Calculated properties

| crystal | symmetry | theory | enthalpy of formation [eV per atom] |
|---|---|---|---|
| hexagonal BaGeO3 | #189 | r2SCAN | -2.42 |
| orthorhombic Ca2Sc3Ge4 | #62 | r2SCAN | -0.89 |